DFT results

We ran r2SCAN meta-GGA on Lu$_3$Pt$_3$AlSi$_2$ (space group P$\bar{6}$2m, #189) and found that its heat of formation is -1.21 eV/atom.
We ran DFT (PBEsol) on Zr2NbCN2 (space group P-3m1) and found that its N(E) within ~0.2 eV of E$_F$ is 0.307 states/eV per atom, its isotropic shear modulus μ (Hill approximation) is 174.2 GPa, its E$_{Hill}$ is 432.3 GPa, its elastic tensor component C$_{11}$ is 498.1 GPa, its elastic tensor component C$_{12}$ is 151.2 GPa and its elastic tensor component C$_{13}$ is 184.5 GPa.